LDA run on ZnSiSe (P3m1) finished: volume of the conventional unit cell = 52.09 Å³, number of atoms in the cell = 3
LDA run on LiPS (P2₁/m) finished: unit cell volume = 106.2 Å³, number of formula units Z = 2, volume per atom = 17.69 Å³
SevenNet-0 (machine-learned potential) run on BaSmFe₂O₅ (P4/mmm) finished: cell volume = 123.9 Å³, number of formula units Z = 1
r²SCAN run on Cr₃Tc₂C₄ (R3m) finished: unit cell volume (hexagonal axes) = 249.8 Å³, number of atoms in the cell = 27, volume per atom = 9.250 Å³
GGA-PBEsol run on InGaAlN₃ (P3m1) finished: cell volume V (Z = 2) = 148.3 Å³
GGA-PBE run on Ti2NbTaSi8 (Pmm2) finished: unit cell volume = 176.6 Å³, number of formula units Z = 1
revPBE run on W₃Tc (Pm3̄n) finished: cell volume V = 129.1 Å³, number of formula units Z = 2
PET-OMAD-S (machine-learned potential) run on BC8 elemental silicon finished: cell volume (16 atoms) = 287.4 Å³, volume per atom = 17.96 Å³
MACE-MPA-0 (machine-learned potential) run on PdCo₅GeSi₅ (Pmm2) finished: unit cell volume = 142.9 Å³, number of formula units Z = 1
rev-vdW-DF2 run on 1T-tantalum disulphide finished: unit cell volume = 57.38 Å³, number of formula units Z = 1, volume per atom = 19.13 Å³
PET-OMat-S (machine-learned potential) run on Co₅NiSn₆ (Cmmm) finished: volume of the conventional unit cell = 377.7 Å³, number of atoms in the cell = 24
PET-OMAD-S (machine-learned potential) run on Sr₂MgPbS₄ (P2/m) finished: unit cell volume (8 atoms) = 193.7 Å³
GGA-PBEsol run on CaCuZn₂Se₄ (I4̄2m) finished: unit-cell volume = 390.0 Å³, number of atoms in the cell = 16
GGA-PBE run on TaNb₃C₄ (Cmmm) finished: unit cell volume = 180.1 Å³, number of formula units Z = 2
rVV10 run on bismuthinite (bismuth trisulfide) (Pnma) finished: unit cell volume = 519.9 Å³, number of formula units Z = 4
r²SCAN run on CuSi₄P₃ (Cm) finished: conventional cell volume = 293.1 Å³, number of formula units Z = 2
r²SCAN run on CdBiS₂Br (C2/m) finished: volume of the conventional unit cell (20 atoms) = 508.7 Å³
GGA-PBE run on rock-salt VN (Fm-3m) finished: volume of the unit cell = 69.95 Å³, number of atoms in the cell = 8
r2SCAN+rVV10 run on PbB₂GeO₆ (R3̄) finished: volume of the unit cell (hexagonal axes, 30 atoms) = 327.4 Å³, volume per atom = 10.91 Å³
HSE run on Ba₂LaTaO₆ (C2/m) finished: unit cell volume = 321.8 Å³, number of atoms in the cell = 20
GAM run on Na5CuAs2 (R-3m) finished: cell volume V (hexagonal axes) = 592.3 Å³, number of atoms in the cell = 24, volume per atom = 24.68 Å³
vdW-DF2 run on NaIO2F2 (Cmcm) finished: unit cell volume = 388.7 Å³, number of atoms in the cell = 24
HSE06+D3 run on ZrTeSe (P3m1) finished: unit cell volume = 77.79 Å³, number of formula units Z = 1, volume per atom = 25.93 Å³
PET-OMat-S (machine-learned potential) run on rock-salt YP (Fm-3m) finished: volume of the unit cell = 182.5 Å³, number of atoms in the cell = 8